With PBEsol, we obtain for AgSnGeSe4 [C2, no. 5] a cell volume V of 396.3 Å³, a number of formula units Z of 2 and a volume per atom of 28.30 Å³.

Calculations on CuSnO2 [P4mm, no. 99] with r2SCAN+rVV10 yield a cell volume V (4 atoms) of 63.22 Å³.

Calculations on P2TeO7 [P1] with r2SCAN yield a cell volume V (Z = 1) of 135.5 Å³.

With r2SCAN+rVV10, we obtain for As2Te2S [P21/c, no. 14] a cell volume V (20 atoms) of 565.2 Å³ and a volume per atom of 28.26 Å³.

Calculations on BaFCl [P4/nmm, no. 129] with CHGNet 0.3.0 (machine-learned potential) yield a cell volume V (Z = 2) of 146.0 Å³.

With PBEsol, we obtain for Ti4CoNi7 [P2/m, no. 10] a cell volume V of 144.4 Å³ and a number of formula units Z of 1.

Calculations on Pb2SnTiO6 [Pmm2, no. 25] with PBE yield a cell volume V (Z = 1) of 138.1 Å³ and a volume per atom of 13.81 Å³.

With MACE-MPA-0 (machine-learned potential), we obtain for CsTlPdS2 [Cm, no. 8] a cell volume V of 298.2 Å³ and a number of atoms in the cell of 10.